Calculations on an atomically thin sheet of WSTe [P-3m1] (2 layers) with PBE+D3(BJ) yield a cleavage energy of 0.71 J/m².
With PBE+D3(BJ), we obtain for an atomically thin sheet of As₄P₃I₃ [Cm] (4 layers) a cleavage energy of 0.44 J/m².
With rev-vdW-DF2, we obtain for a sheet of GeCrTe3 [R-3] (2 layers) a cleavage energy of 0.33 J/m².
Calculations on a sheet of TaS2 [R-3m] (1 layer) with PBE+D3(BJ) yield a cleavage energy of 0.56 J/m².
Calculations on an atomically thin sheet of boron nitride (BN) [Fmm2] (2 layers) with rev-vdW-DF2 yield a cleavage energy of 0.37 J/m².
Calculations on an atomically thin sheet of PtPdCl₄ [Pc] (2 layers) with MACE-MPA-0+D3(BJ) (machine-learned potential) yield a cleavage energy of 0.54 J/m².
With PET-OMAD-S+D3(BJ) (machine-learned potential), we obtain for a sheet of Bi2InSbTe6 [Pm] (2 layers) a cleavage energy of 0.77 J/m².
With PBE+D3(BJ), we obtain for an atomically thin sheet of WNbTe₄ [Pmn2₁] (2 layers) a cleavage energy of 0.71 J/m².
Calculations on an atomically thin sheet of GaIn₅Se₆ [Cm] (2 layers) with PET-MAD-S 1.6+D3(BJ) (machine-learned potential) yield a cleavage energy of 0.30 J/m².
Calculations on a sheet of CdCl2 [R-3m] (1 layer) with PBE+D3(BJ) yield a cleavage energy of 0.19 J/m².
Calculations on an atomically thin sheet of orthorhombic plumbous oxide (1 layer) with rVV10 yield a cleavage energy of 0.42 J/m².
Calculations on an atomically thin sheet of monoclinic indium(II) selenide [C2/m] (2 layers) with MACE-MPA-0+D3(BJ) (machine-learned potential) yield a cleavage energy of 0.49 J/m².
With PET-MAD-S 1.6+D3(BJ) (machine-learned potential), we obtain for an atomically thin sheet of 2H-stannic sulfide (5 layers) a cleavage energy of 0.31 J/m².
Calculations on a sheet of Ga2SeS [P3m1] (2 layers) with PBE+D3 yield a cleavage energy of 0.29 J/m².
With PBE+D3(BJ), we obtain for an atomically thin sheet of BiSbSe₂Te [C2/m] (1 layer) a cleavage energy of 0.41 J/m².
With PET-OMAD-S+D3(BJ) (machine-learned potential), we obtain for an atomically thin sheet of diantimony triselenide (Sb₂Se₃) [Pnma] (2 layers) a cleavage energy of 0.85 J/m².
Calculations on a sheet of WMoSe4 [Pmma] (2 layers) with SevenNet-0+D3(BJ) (machine-learned potential) yield a cleavage energy of 0.56 J/m².
With r²SCAN+D3(BJ), we obtain for a sheet of Ti2Te2P [R-3m] (3 layers) a cleavage energy of 0.44 J/m².
With PBE+D3(BJ), we obtain for a sheet of HfZrSe4 [C2/m] (2 layers) a cleavage energy of 0.46 J/m².
With r²SCAN+rVV10, we obtain for an atomically thin sheet of SiSSe [P3m1] (1 layer) a cleavage energy of 0.28 J/m².
With r²SCAN+D3(BJ), we obtain for an atomically thin sheet of CaH₂O₂ [P-3m1] (2 layers) a cleavage energy of 0.53 J/m².
With rev-vdW-DF2, we obtain for an atomically thin sheet of GeBiSbTe₄ [Cm] (1 layer) a cleavage energy of 0.36 J/m².
With rev-vdW-DF2, we obtain for an atomically thin sheet of GeSb₂Se₂Te₂ [R3m] (1 layer) a cleavage energy of 0.38 J/m².
Calculations on a sheet of SnBiSbTe4 [R3m] (1 layer) with LDA yield a cleavage energy of 0.31 J/m².
Calculations on an atomically thin sheet of niobium(IV) sulfide (NbS₂) [P6₃/mmc] (3 layers) with PBE+D3(BJ) yield a cleavage energy of 0.63 J/m².
With PET-OMAD-S+D3(BJ) (machine-learned potential), we obtain for an atomically thin sheet of Sc₃BiSeTe₅ [Cm] (1 layer) a cleavage energy of 0.77 J/m².
With PET-MAD-S 1.6+D3(BJ) (machine-learned potential), we obtain for an atomically thin sheet of ordered Sb₂S₁.₅Te₁.₅ [Cm] (2 layers) a cleavage energy of 0.31 J/m².
With r²SCAN+D3(BJ), we obtain for an atomically thin sheet of GaIn₅Se₄S₂ [Cm] (1 layer) a cleavage energy of 0.25 J/m².
Calculations on an atomically thin sheet of TiSSe [R3m] (1 layer) with PBE+D3(BJ) yield a cleavage energy of 0.52 J/m².
Calculations on an atomically thin sheet of HfSTe [P3m1] (1 layer) with PBE+D3(BJ) yield a cleavage energy of 0.43 J/m².
Calculations on an atomically thin sheet of ReMoS₄ [Pmma] (2 layers) with PBE+D3(BJ) yield a cleavage energy of 0.60 J/m².
Calculations on an atomically thin sheet of ordered Sb₂Se₀.₅S₂.₅ [Cm] (1 layer) with PBE+D3 yield a cleavage energy of 0.34 J/m².